DFT results

compound  symmetry  method  remark  result
tetragonal diplatinum silicide  -  r²SCAN  doubtful: differences from other cells or methods may come from unequal k-meshes, smearings or other settings  polycrystalline shear modulus in the Voigt-Reuss-Hill approximation 69.88 GPa; modulus of elasticity (Hill average) 190.2 GPa; C13 187.2 GPa; C33 261.8 GPa
NaAuTe  F-43m  GGA-PBEsol  -  polycrystalline shear modulus in the Voigt-Reuss-Hill approximation 3.87 GPa; modulus of elasticity (Hill average) 11.28 GPa; C11 58.31 GPa; C12 39.34 GPa; C44 1.90 GPa; Poisson's ratio ν_H in the Hill approximation 0.459
LiMgSeCl  R3m  GGA-PBEsol  -  polycrystalline shear modulus in the Voigt-Reuss-Hill approximation 10.24 GPa; modulus of elasticity (Hill average) 27.70 GPa; C11 53.88 GPa; C12 27.97 GPa; C13 19.44 GPa
Cs2Ba2PAs  P4mm  r²SCAN  -  polycrystalline shear modulus in the Voigt-Reuss-Hill approximation 5.46 GPa; modulus of elasticity (Hill average) 14.65 GPa; C11 27.86 GPa; C12 4.73 GPa; C13 11.75 GPa
Cs2PdSe2  Pbam  MACE-MPA-0 (machine-learned potential)  -  polycrystalline shear modulus in the Voigt-Reuss-Hill approximation 11.02 GPa; modulus of elasticity (Hill average) 28.96 GPa; ω_max(Γ) of the simulation cell 205.1 cm⁻¹; Poisson's ratio ν_H in the Hill approximation 0.314; polycrystalline longitudinal sound velocity 2.800 km s⁻¹; shear sound speed (polycrystalline) 1.457 km s⁻¹
In3GaN4  I-42m  PET-OMat-S+D3(BJ) (machine-learned potential)  -  polycrystalline shear modulus in the Voigt-Reuss-Hill approximation 65.37 GPa; modulus of elasticity (Hill average) 169.1 GPa; C11 188.6 GPa; C12 111.0 GPa; C13 110.4 GPa; C33 185.6 GPa
SrSnSe2  P4/mmm  GGA-PBEsol  -  polycrystalline shear modulus in the Voigt-Reuss-Hill approximation 26.48 GPa; modulus of elasticity (Hill average) 67.65 GPa; total-energy difference E − E_Cm 1.52 meV per atom; Poisson's ratio ν_H in the Hill approximation 0.278; polycrystalline longitudinal sound velocity 3.999 km s⁻¹; shear sound speed (polycrystalline) 2.220 km s⁻¹
ZnTlN3O6  R3  SevenNet-l3i5 (machine-learned potential)  -  polycrystalline shear modulus in the Voigt-Reuss-Hill approximation 10.84 GPa; modulus of elasticity (Hill average) 28.77 GPa; C11 47.83 GPa; C12 20.41 GPa; C13 16.87 GPa; C33 45.62 GPa